Simulation summary

Compound, Space group, Method, Remark, Result
Fe4CoAl, No. 123, DFT-r2SCAN, -, net magnetic moment 12.11 μB/formula unit
O3-NaVS2, No. 166, DFT-PBEsol, not the ground state, magnetic moment 2.0 μB per formula unit
Pa2Mo, No. 139, DFT-r2SCAN, -, total spin moment per formula unit 0.00 μB
Zr3CdB4, No. 187, DFT-r2SCAN, -, magnetic moment per formula unit 0.00 μB
Nb10C7, No. 12, DFT-r2SCAN, -, total magnetic moment per formula unit 0.00 μB
Nb5B4N2, No. 71, DFT-r2SCAN, -, total spin moment per formula unit 0.00 μB
LaAuO2, No. 63, r²SCAN+rVV10, -, total spin moment per formula unit 0.00 μB
Cu2ZnSiTe4, No. 31, DFT-HSE06, -, total magnetic moment per formula unit 0.00 μB
L21 FeCo2In, -, SCAN, -, magnetic moment 5.51 μB/formula unit
Fe3InAl2, P4/mmm, DFT-r2SCAN, another spin order may be lower, net moment 5.17 μB/formula unit
CuMgMnPtSe4, No. 115, r²SCAN+rVV10, -, magnetic moment 0.00 μB/formula unit
CrGe2Se3, No. 71, WC, another spin order may be lower, magnetic moment 4.00 μB/formula unit
V3WP4O20, No. 3, DFT-r2SCAN, -, total magnetic moment per formula unit 1.01 μB
V2MnSi6, No. 21, DFT-r2SCAN, -, total spin moment 0.97 μB per formula unit
Rb2AgIrBr6, No. 164, r²SCAN+rVV10, -, net magnetic moment 0.00 μB/formula unit
TcCl3, C2/m, r²SCAN+rVV10, the magnetic order is undecided, total magnetic moment per formula unit 0.00 μB
Cs3Mo2Cl9, No. 194, r²SCAN+U+rVV10, -, magnetic moment 0.00 μB per formula unit
Y2BiNiO6, No. 14, r²SCAN+U+rVV10, -, total spin moment per formula unit 0.00 μB
MnAuZn2, No. 225, DFT-r2SCAN, -, net magnetic moment 4.1 μB/formula unit
Mn2Ga2Se5, P-3m1, rVV10+SOC, not the ground state, total magnetic moment per formula unit 9.38 μB
C14H10Br4FeS9, No. 2, BEEF-vdW, another spin order may be lower, total magnetic moment 5.00 μB per formula unit
CsTl2TaS4, No. 114, DFT-r2SCAN, -, magnetic moment 0.00 μB/formula unit
Na5AlSi2O8, No. 5, DFT-r2SCAN, -, total spin moment 0.00 μB per formula unit
Ta2Co3, No. 43, DFT-r2SCAN, -, total magnetic moment 0.00 μB per formula unit
Fe3Pt2Ni, No. 123, DFT-r2SCAN, another spin order may be lower, total magnetic moment 10.70 μB per formula unit
Heusler Ni2TiSn, -, DFT-PBE, -, total magnetic moment per formula unit 0.00 μB
Na2LiFe3O6, C2/m, LAK, another spin order may be lower, net magnetic moment 15.0 μB per formula unit
LiZn3PN4, No. 215, DFT-r2SCAN, -, magnetic moment per formula unit 0.00 μB
IrSiP3H4, Cm, DFT-r2SCAN, -, net moment per formula unit 0.00 μB
K2MoCl6, I4/m, r²SCAN+U+rVV10, -, magnetic moment 0.00 μB per formula unit
FeCo, No. 62, HISS, another spin order may be lower, total magnetic moment per formula unit 4.85 μB
umangite (Cu3Se2), -, DFT-r2SCAN, the magnetic order is undecided, total magnetic moment 0.55 μB per formula unit